DFT results

Formula	Space group	Functional	Remark	Result
tetragonal perovskite VPbO3	-	GGA-PBE	-	net moment 0.00 μB/formula unit
La5Te4Br2	R-3m	vdW-DF3-opt2	-	net magnetic moment 0.00 μB per formula unit
BeIBr	Pmm2	r²SCAN+rVV10	-	magnetic moment per formula unit 0.00 μB
NaCrCl3	Pnma	r²SCAN+rVV10	-	magnetic moment 4.0 μB per formula unit
MnCrO2(OH)2	Pc	r²SCAN+U	-	net magnetic moment 0.00 μB/formula unit
Pt6Mn2B	Fm-3m	r²SCAN	the magnetic order is undecided	net magnetic moment 9.70 μB/formula unit
ε-FeSi	-	r²SCANh	-	net moment 0.00 μB/formula unit
Ni3CoF4Br4	Cm	r²SCAN+rVV10	not the ground state	net moment per formula unit 9.0 μB
Fe3GaSe6	P63	r²SCAN	-	magnetic moment 0.00 μB/formula unit
Hg9Au2PtPd6	Cmmm	r²SCAN	-	net moment 0.00 μB/formula unit
Zn3MgAc2Ge4	P-4m2	r²SCAN+rVV10	-	net magnetic moment per formula unit 0.00 μB
As3P	R3m	GGA-PBEsol	-	total magnetic moment 0.00 μB/formula unit
Ir2SrO6	Pnma	r²SCAN	-	total magnetic moment per formula unit 0.00 μB
MnBaO2	Cmce	r²SCAN+U	-	magnetic moment 0.00 μB/formula unit
Te4S	P3221	r²SCAN+rVV10	-	net moment per formula unit 0.00 μB
UN	Fm-3m	r²SCANh	in its own antiferromagnetic order	magnetic moment per formula unit 0.00 μB
US2I2	C2/m	r²SCAN+rVV10	-	magnetic moment 0.00 μB per formula unit
Ga2RuV5	P-4m2	r²SCAN	-	magnetic moment 0.27 μB per formula unit
Nb2YbO6	C2/m	r²SCAN	-	total magnetic moment per formula unit 0.02 μB
ThCaF6	Fm-3m	HSE	-	net magnetic moment 0.00 μB/formula unit
3R-GaCuO2	-	r²SCAN+U	-	magnetic moment 0.00 μB per formula unit
L12 AlZr3	-	GGA-PBE	-	net magnetic moment 0.00 μB per formula unit
antiperovskite AlFe3C	-	GGA-PBEsol	-	total spin moment 2.90 μB per formula unit
CuAgBaSiSe4	Cc	r²SCAN	-	total magnetic moment 0.00 μB per formula unit